Calculated properties

r²SCAN+rVV10 with HSE06 band edges run on Rb2(OH)Br (P21/m), Br vacancy finished: zero-phonon line for hole capture in charge state 0 = 3.75 eV, Franck-Condon shift d_FC for capture of a hole by a center of charge 0 = 0.62 eV, average vibrational quantum for hole capture by a center of charge 0 = 37 meV, lower bound on the Huang–Rhys factor S for hole capture in charge state 0 = 16.5, crossing-point barrier for nonradiative multiphonon hole capture by the center in charge state 0 = 3.98 eV, E_em (radiative h⁺ capture, initial charge 0) = 3.13 eV
r²SCAN with HSE06 band edges run on B1 KH, Na_{K} center, in equilibrium with the phases into which the crystal would decompose (remark: further charges may be stable) finished: defect formation energy ΔH_D,q (q = +2, E_F = E_V) = -2.79 eV, defect formation energy ΔH_D,q (q = 0, E_F = E_V) = 0.25 eV
r²SCAN run on Ta₂Nb₆Mo (P1̄) finished: V_zz(Ta) = 3.04 ×10²¹ V/m², EFG asymmetry (Ta) = 0.68, unsigned quadrupole coupling constant (QCC) of Ta = 233 MHz, maximum tantalum nuclear quadrupole resonance (NQR) frequency = 47.5 MHz, V_zz(Mo) = -2.36 ×10²¹ V/m², EFG asymmetry (Mo) = 0.73
r²SCAN run on LaYO₃ (C2) (remark: signs depend on the cell's orientation) finished: piezoelectric tensor component e34 = -0.02 C m⁻², piezoelectric tensor component e36 = -0.02 C m⁻²